Computed values

crystal  space group  theory  result
ZrNb2  I4/mmm  r2SCAN  electrons per atom (filled shells, Zr 4d) 3.0; band centre from the Fermi level (filled shells, Zr 4d) -1.48 eV; electrons per atom (filled shells, Nb 4d) 4.3; band centre from the Fermi level (filled shells, Nb 4d) -1.55 eV
tetragonal Rh₂AuIn  P4/mmm  r2SCAN  electrons per atom (filled shells, In 5p) 2.0; band centre from the Fermi level (filled shells, In 5p) -3.91 eV